When cubic Co3PtN (Pm-3m, No. 221) is calculated with DFT-r2SCAN, the reflectivity for light of wavelength 450 nm is 50 %, the reflectivity for light of wavelength 550 nm is 57 %, the reflectivity for light of wavelength 633 nm is 57 % and the reflectivity for light of wavelength 650 nm is 58 %.
When hexagonal BaY4Si3O13 (P6_3, No. 173) is calculated with DFT-r2SCAN, the Vzz(Ba) is -6.64 ×10²¹ V/m², the Ba-site field-gradient asymmetry parameter is 0.00, the magnitude of e²qQ/h at the Ba site is 37.9 MHz, the max. NQR freq. (Ba) is 19.0 MHz, the Vzz(Si) is 0.84 ×10²¹ V/m² and the Si-site field-gradient asymmetry parameter is 0.90.
When Sr5GeSi2 (I4/mcm) is calculated with DFT-r2SCAN, the imaginary part of the dielectric constant due to interband transitions at 3 eV is 11 and the imaginary part of the dielectric constant due to interband transitions at 5 eV is 5.2.
We ran DFT-HSE06 on orthorhombic PaBr2Cl2 (Cmmm, No. 65) and found that its computed minimum vertical gap between the valence and conduction bands is 2.77 eV.
When orthorhombic ZnSiAsP (I2_12_12_1, No. 24) is calculated with the study of doping limits (r2SCAN, against HSE06's band edges), the n-type dopability limit below the conduction-band minimum (CBM) is 0.16 eV, the Fermi-level limit for hole doping, measured upward from the top of the valence band is -0.20 eV and the doping limit (lesser of n-type and p-type) is -0.20 eV.
We ran DFT-r2SCAN on tetragonal ScNi2Si3 (I4/mmm, No. 139) and found that its density of states at the Fermi energy is 0.37 per eV per atom.
When tetragonal TlBa2PrCu2O7(100) (P4/mmm, No. 123) (top layer Tl0.5Cu2O3 (out of TlCu2O4), then Ba2PrO3, from the bulk band edges) is calculated with DFT-r2SCAN (remark: 4f levels left out), the CBM depth below vacuum is 5.21 eV.
When orthorhombic Sc5CoIn2 (Pbam, No. 55) is calculated with DFT-r2SCAN, the density of states at the Fermi energy is 0.62 per eV per atom.
We ran DFT-r2SCAN on tetragonal Mg4Cu3 (I4/mmm, No. 139) and found that its ħω_p (intraband, unscreened) is 7.32 eV, its smallest principal value of unscreened ħω_p is 7.04 eV, its position of the lowest plasmon resonance is 11.73 eV, its Q_LSP (−ε′/ε″) at 633 nm is 1.2, its solar energy absorption of an opaque layer is 21 % and its T_vis of a 10 nm film is 22 %.
When monoclinic MnCoPt2Ni2 (P2/m, No. 10) is calculated with DFT (LDA), the electronic DOS in a window of about ±0.2 eV centered on the Fermi energy is 1.414 states/eV per atom, the spin polarisation near the Fermi level is 6.41 % and the maximum site-projected spin moment is 2.933 μB.
When monoclinic BiIn2GaS6 (P2_1/m, No. 11) is calculated with r2SCAN and r2SCAN+rVV10, the static dielectric constant ε0 is 18.7.
When orthorhombic Y2BiSbO8 (Cmmm, No. 65) is calculated with DFT-r2SCAN, the mean Bader atomic volume of yttrium is 12.3 Å^3, the mean Bader atomic volume of bismuth is 13.3 Å^3, the mean Bader atomic volume of antimony is 9.5 Å^3 and the mean Bader atomic volume of oxygen is 14.8 Å^3.
We ran DFT-r2SCAN on α-Cd3P2 and found that its NN Cd–P separation is 2.52 Å.
We ran HSE03 on trigonal PSeCl (P3m1, No. 156) and found that its computed band gap Eg is 1.35 eV.
When Te49Ge33S18 glass is calculated with r2SCAN+rVV10 (remark: a learned potential made the glass), the harmonic heat capacity at 500 K is 0.265 J/(g K) and the harmonic heat capacity at 600 K is 0.267 J/(g K).
When holes in MgSn(BO3)2 (R-3) is calculated with r2SCAN+SOC, the maximum power factor divided by relaxation time at 300 K is 40 ×10¹⁰ W/(m K² s), the maximum power factor divided by relaxation time at 600 K is 57 ×10¹⁰ W/(m K² s) and the maximum power factor divided by relaxation time at 900 K is 61 ×10¹⁰ W/(m K² s).
When cubic Au7Ge (Fm-3m, No. 225) is calculated with sX-LDA (remark: doubtful), the electronic DOS in a window of about ±0.2 eV centered on the Fermi energy is 0.325 states/eV per atom.
When tetragonal Zr2Pd2InSb (I-42d, No. 122) (at 600 K) is calculated with DFT-r2SCAN, the lattice thermal conductivity κL in the a direction is 5.8 W/mK, the b-direction phonon thermal conductivity kph is 5.8 W/mK and the lattice part of the thermal conductivity along c is 5.5 W/mK.
When tetragonal HgZnSe2 (I-42d, No. 122) is calculated with r2SCAN+SOC (remark: The undoped crystal's own electrons and holes change the coefficient by 10 μV/K or more up to 10¹⁸ per cm³ at 600 K and up to 10¹⁹ at 900 K, and the second set's often at heavier doping and lower temperature too. Those values, of which some even have their sign reversed, hang on the gap, and on giving electrons and holes the same relaxation time. r2SCAN usually makes a gap too narrow. HSE06 gives these bands a gap of 0.92 eV), the intrinsic σ/τ along the a axis at 300 K is 0.00055 ×10¹⁸ per Ω m s, the intrinsic σ/τ along the a axis at 600 K is 0.072 ×10¹⁸ per Ω m s, the intrinsic σ/τ along the a axis at 900 K is 0.44 ×10¹⁸ per Ω m s, the intrinsic electrical conductivity in the c direction divided by the relaxation time at 300 K is 0.00056 ×10¹⁸ per Ω m s, the intrinsic electrical conductivity in the c direction divided by the relaxation time at 600 K is 0.072 ×10¹⁸ per Ω m s and the intrinsic electrical conductivity in the c direction divided by the relaxation time at 900 K is 0.44 ×10¹⁸ per Ω m s.
We ran DFT-HSE06 on tetragonal MgCdSi2P4 (I-4, No. 82) (remark: doubtful: it includes the strain energy of another functional's geometry) and found that its mixing enthalpy with respect to I-42d CdSiP2 and I-42d MgSiP2 is -2.370 meV per atom.
We ran r2SCAN+U shifted to the HSE06 gap on orthorhombic NaCaMnO4 (Cmcm, No. 63) and found that its refractive index at 589 nm for light polarized along a is 1.91, its refractive index for 589 nm light polarised parallel to the b-axis is 1.97 and its refractive index nc at 589 nm is 1.98.
When Ca2AsF3 (P2221) is calculated with at 0 K, r2SCAN, the maximum rij^S is 3.59 pm/V, the maximum clamped electro-optic figure of merit n³r is 48.4 pm/V and the highest ratio of constant-strain n³r to relative permittivity along the field is 4.77 pm/V.
We ran r2SCAN+rVV10 on triclinic C6H6BiCl4N3 (P-1, No. 2) and found that its DOS effective mass md* of the conduction band is 7.6 m0, its effective density of states in the conduction band at 300 K is 5.2e+20 cm⁻³, its ΔE to next CB is 0.06 eV, its mh* is 6.5 m0, its hole DOS mass mdh is 6.9 m0 and its effective density of states in the valence band at 300 K is 4.6e+20 cm⁻³.
When Cs2P2SO5 (Imm2) is calculated with HISS, the computed lowest direct bandgap is 6.296 eV.